First-principles data

We ran r2SCAN+rVV10 with HSE06 band edges on Sb replacing Se (SbSe) in β-InSe (space group P63/mmc) and found that its ZPL (e⁻ capture at q = 0) is 0.86 eV, its relaxation energy for electron capture in charge state 0 is 0.23 eV, its mean phonon energy ħω for electron capture at q = 0 is 14 meV, its lower limit on the Huang–Rhys factor for electron capture by a center of charge 0 is 16.3, its classical activation energy for non-radiative electron capture by a centre of charge 0 is 0.45 eV and its luminescence peak if a centre of charge 0 captures an electron radiatively is 0.64 eV. We ran r2SCAN with HSE06 band edges on an O vacancy defect (VO) in rhombohedral ordered Mg0.5Zn0.5O (space group R-3m) (remark: further charges may be stable) and found that its E_ZPL (hole capture, initial charge +1) is 2.68 eV, its reorganisation energy λ for hole capture by a centre of charge +1 is 0.97 eV, its avg. phonon energy (h⁺ capture at q = +1) is 53 meV, its lower bound on the HR factor for hole capture at charge +1 is 18.4, its classical barrier height E_b for nonradiative h⁺ capture at q = +1 is 0.76 eV and its E_em (radiative h⁺ capture, initial charge +1) is 1.71 eV. We ran r2SCAN+rVV10 with HSE06 band edges on a Se vacancy defect (VSe) in monoclinic ordered SrSe0.25S0.75 (space group C2/m) (remark: further charges may be stable) and found that its ZPL (e⁻ capture at q = +2) is 1.79 eV, its relaxation energy for electron capture in charge state +2 is 0.51 eV, its mean phonon energy ħω for electron capture at q = +2 is 22 meV, its lower limit on the Huang–Rhys factor for electron capture by a center of charge +2 is 23.4, its classical activation energy for non-radiative electron capture by a centre of charge +2 is 0.81 eV and its luminescence peak if a centre of charge +2 captures an electron radiatively is 1.28 eV. When a Si vacancy defect (VSi) in 27R-SiC (space group R3m) (on the 3a site, fractional coordinates 0, 0, 0.44) is calculated with r2SCAN with HSE06 band edges, the ZPL (e⁻ capture at q = +2) is 1.59 eV, the relaxation energy for electron capture in charge state +2 is 0.33 eV, the mean phonon energy ħω for electron capture at q = +2 is 94 meV, the lower limit on the Huang–Rhys factor for electron capture by a center of charge +2 is 3.6, the classical activation energy for non-radiative electron capture by a centre of charge +2 is 1.17 eV and the luminescence peak if a centre of charge +2 captures an electron radiatively is 1.25 eV. We ran r2SCAN with HSE06 band edges on C replacing N (CN) in antiperovskite BiCa3N (space group Pm-3m) and found that its E_ZPL (hole capture, initial charge -1) is 0.56 eV, its reorganisation energy λ for hole capture by a centre of charge -1 is 0.26 eV, its avg. phonon energy (h⁺ capture at q = -1) is 37 meV, its lower bound on the HR factor for hole capture at charge -1 is 6.9, its classical barrier height E_b for nonradiative h⁺ capture at q = -1 is 0.09 eV and its E_em (radiative h⁺ capture, initial charge -1) is 0.31 eV. When antisite Cs on the Cd sublattice (CsCd) in orthorhombic CdYCsSe3 (space group Cmcm) is calculated with r2SCAN+rVV10 with HSE06 band edges, the ZPL (e⁻ capture at q = 0) is 2.10 eV, the relaxation energy for electron capture in charge state 0 is 0.69 eV, the mean phonon energy ħω for electron capture at q = 0 is 18 meV, the lower limit on the Huang–Rhys factor for electron capture by a center of charge 0 is 38.9, the classical activation energy for non-radiative electron capture by a centre of charge 0 is 0.73 eV and the luminescence peak if a centre of charge 0 captures an electron radiatively is 1.42 eV. We ran r2SCAN with HSE06 band edges on a F self-interstitial (F_i) in cubic SnSrF6 (space group Fm-3m) and found that its ZPL (e⁻ capture at q = 0) is 5.16 eV. We ran r2SCAN with HSE06 band edges on Sb replacing Ge (SbGe) in tetragonal CdBeGe2P4 (space group I-4) (site 2b, x/a = 0, y/b = 0, z/c = 0.5) and found that its E_ZPL (hole capture, initial charge 0) is 1.11 eV, its reorganisation energy λ for hole capture by a centre of charge 0 is 0.26 eV, its avg. phonon energy (h⁺ capture at q = 0) is 34 meV, its lower bound on the HR factor for hole capture at charge 0 is 7.5, its classical barrier height E_b for nonradiative h⁺ capture at q = 0 is 0.70 eV and its E_em (radiative h⁺ capture, initial charge 0) is 0.85 eV.